DFT results

Formula & Symmetry & Functional & Result \\
\hline
Rb$_2$KPaSe$_4$ & P2/m & r2SCAN+rVV10 & principal EFG component V$_{zz}$ at the K site -1.52 ×10²¹ V/m²; K-site field-gradient asymmetry parameter 0.80; magnitude of the K quadrupole coupling constant 2.22 MHz; position of the highest-frequency peak in the potassium NQR spectrum 1.22 MHz; principal EFG component V$_{zz}$ at the Pa site -27.8 ×10²¹ V/m²; Pa-site field-gradient asymmetry parameter 0.89 \\
K2InScS4 & P-3m1 & PET-MAD-S 1.6 (machine-learned potential) & single-crystal elastic constant C44 28.63 GPa; Poisson's ratio from the Hill-averaged bulk and shear moduli 0.243; aggregate compressional wave velocity V$_P$ 5.357 km/s; v$_t$ (polycrystal) 3.123 km/s; elastic-constant Debye temperature T$_D$ 360.1 K \\